CrB-type SrSi by PET-OMat-S (machine-learned potential) => conventional cell volume (8 atoms) 222.8 Å³
mercury cadmium selenide (HgCdSe2) (space group P3m1) by MACE-MPA-0 (machine-learned potential) => volume of the conventional unit cell 122.8 Å³, number of formula units Z 1
Zr6FeTe2 (space group P-62m) by r2SCAN meta-GGA => unit cell volume 192.2 Å³, number of atoms in the cell 9, volume per atom 21.36 Å³
intermetallic ScMgSn (space group I4/mmm) by r2SCAN meta-GGA => cell volume V (Z = 4) 275.2 Å³
intermetallic Rh2ZnPtBi8 (space group I4/mmm) by r2SCAN meta-GGA => unit cell volume (Z = 2) 626.5 Å³
cesium copper oxide (CsCu5O3) (space group P-3m1) by r2SCAN+U+rVV10 => volume of the unit cell 594.4 Å³, number of formula units Z 4
strontium indium manganese oxide (Sr3InMnO6) (space group C2/c) by PBE+U => volume of the conventional unit cell (44 atoms) 635.8 Å³
β-GaS (space group P6_3/mmc) by DFT-LDA => unit cell volume 165.3 Å³, number of atoms in the cell 8
BaLi2HfSe3S (space group Cm) by DFT (PBEsol) => unit cell volume 405.9 Å³, number of formula units Z 2
YGaSe3 (space group Pnma) by DFT (PBEsol) => unit cell volume (20 atoms) 446.3 Å³, volume per atom 22.31 Å³
alpha-NaFeO2 (space group R-3m) by r2SCAN+U => volume of the conventional unit cell (hexagonal axes) 127.4 Å³, number of atoms in the cell 12, volume per atom 10.62 Å³
barium tin titanium oxide (Ba2SnTiO6) (space group P4/mmm) by PET-MAD-S 1.6 (machine-learned potential) => unit cell volume 134.5 Å³, number of atoms in the cell 10